Simulation summary

rev-vdW-DF2 run on C2N2Te2 in P212121, #19 finished: unit cell volume = 558.0 Å³, number of atoms in the cell = 24, volume per atom = 23.25 Å³